DFT results

| Compound | Symmetry | Functional | Unit cell volume [Å³] | Number of atoms in the cell |
|---|---|---|---|---|
| CaNi6Sb4 (calcium nickel antimonide) | P-6m2 | r2SCAN meta-GGA | 180.8 | 11 |